First-principles data

r2SCAN meta-GGA predicts that P7 Pd9 Zr5 (No. 38) has a 4d-projected local density of states at the Fermi level per eV per zirconium atom of 0.49, a 4d-projected local density of states at the Fermi level per eV per palladium atom of 0.22 and a 3p-projected local density of states at the Fermi level per eV per phosphorus atom of 0.15.